Simulation summary

Formula, Space group, Functional, Remark, Result
copper aluminum telluride (CuAl₅Te₈), "C2, No. 5", r2SCAN+rVV10 and r2SCAN, -, "highest thickness-shear piezoelectric coupling K² 0.1 %; largest thin-film piezoelectric coefficient e_31,f 0.08 C m⁻²; largest energy harvesting figure of merit e_31,f²/ε 0.08 GPa"
yttrium gallium aluminum carbide (Y₂GaAlC), "P4/mmm, No. 123", PET-OMat-S (machine-learned potential), -, ΔE_f -0.5 eV atom⁻¹
Ag₂GeTe₃, "Cmc2₁, No. 36", HSE06+D3, -, calculated E_g^dir 0.85 eV; density 6.25 g/cc; signed distance to the hull of all other phases (positive above) 51 meV/atom
TiSe on AlN(0001), -, r2SCAN with HSE06 band edges, this method failed its lab check, E_c − E_F at the interface 1.28 eV; E_F − E_v at the interface 4.32 eV